{"formula": "NiIr2Pd", "sg": "R-3m", "case": "iridium-193 Mössbauer spectra", "xc": "r2SCAN meta-GGA", "isomeric shift of iridium referred to Ir metal [mm/s]": 0.47}
{"formula": "Ga3Al2N2As3", "sg": "R3m", "case": "fixed Ga3Al2N2P3 cell", "xc": "HSE06 hybrid DFT", "electronic density of states near the Fermi level (within about 0.2 eV) [states/eV per atom]": 0.054}
{"formula": "zinc-blende GaAs", "sg": "F-43m", "case": "Sb on Ga's site", "xc": "r2SCAN with HSE06 band edges", "number of unpaired electrons per defect of charge +2": 0.00, "number of unpaired electrons per defect of charge +1": 1, "number of unpaired electrons per defect of charge 0": 0.00}
{"formula": "Rh2WGa", "sg": "P4/mmm", "xc": "r2SCAN meta-GGA", "theoretical band gap Eg [eV]": 0.00}